When Ta2Be17 (R-3m) is calculated with r2SCAN, the conventional cell volume (hexagonal axes, Z = 3) is 499.9 Å³. When Mg2InAsI4 (P3m1) is calculated with optB86b-vdW, the cell volume (8 atoms) is 259.8 Å³ and the volume per atom is 32.47 Å³. When Co5Ni (Cmmm) is calculated with SevenNet-0 (machine-learned potential), the unit cell volume (Z = 2) is 130.9 Å³. We ran PET-OMat-S (machine-learned potential) on Be3MnAu3Ag (R3) and found that its conventional cell volume (hexagonal axes, Z = 3) is 336.9 Å³. We ran r2SCAN on Ce3PS2 (Immm) and found that its volume of the unit cell is 301.3 Å³ and its number of formula units Z is 2. We ran r2SCAN on Na2MgPb (P6_3/mmc) and found that its volume of the conventional unit cell is 227.7 Å³, its number of atoms in the cell is 8 and its volume per atom is 28.46 Å³. We ran PBE+D3(BJ) on TlGaSeTe (R3m) and found that its unit cell volume (hexagonal axes) is 360.5 Å³ and its number of atoms in the cell is 12. When Rb2LiGeI5 (Cmc2_1) is calculated with r²SCAN+rVV10, the unit-cell volume is 1395 Å³ and the number of formula units Z is 4. We ran BEEF-vdW on Pb5SSeTe3 (R3m) and found that its unit cell volume (hexagonal axes) is 1319 Å³ and its number of formula units Z is 3. We ran MACE-MPA-0+D3(BJ) (machine-learned potential) on ScInAl2O6 (R3) and found that its cell volume V (hexagonal axes) is 302.0 Å³, its number of formula units Z is 3 and its volume per atom is 10.07 Å³. We ran PET-OMat-S+D3(BJ) (machine-learned potential) on cubic GaN and found that its volume of the unit cell (8 atoms) is 92.12 Å³. We ran r2SCAN on Ca2Rh3GaSi4 (P-4m2) and found that its unit cell volume (Z = 1) is 169.2 Å³ and its volume per atom is 16.92 Å³. We ran PBEsol on V2AuC (R-3m) and found that its cell volume (hexagonal axes) is 145.7 Å³ and its number of formula units Z is 3. We ran SevenNet-0 (machine-learned potential) on CaTi2Sn2 (P4/nmm) and found that its unit cell volume is 251.1 Å³ and its number of formula units Z is 2. We ran r²SCAN+rVV10 on orthorhombic PrGaO3 and found that its unit cell volume is 232.4 Å³ and its number of atoms in the cell is 20. We ran optPBE-vdW on Hf2N (R-3m) and found that its cell volume (hexagonal axes, 9 atoms) is 141.1 Å³ and its volume per atom is 15.68 Å³.